DFT results

| formula | symmetry | method | result |
|---|---|---|---|
| CSnV2 MAX phase | - | SevenNet-0 (machine-learned potential) | unit cell volume 107.3 Å³; number of formula units Z 2; volume per atom 13.41 Å³ |
| Ti2NbZn | I4/mmm | r²SCAN+SOC | unit cell volume 130.9 Å³; number of formula units Z 2 |
| LuY7Mo8F48 | R-3 | r²SCAN+U | unit cell volume (hexagonal axes) 3408 Å³; number of atoms in the cell 192 |
| orthorhombic OS2Y2 | #36 | optPBE-vdW | conventional cell volume (Z = 4) 396.4 Å³; volume per atom 19.82 Å³ |